Simulation summary

* triclinic TiF4 [P-1, No. 2]: r2SCAN+rVV10 energy above hull (E_hull) 31 meV atom⁻¹, atomization energy per atom 5.32 eV atom⁻¹, density 3.21 g/cm³ [experiment: TiF4 (Pnma): cohesive energy = 5.06 eV per atom (heats of formation), density = 2.798 g/cm³ (293.7 K)]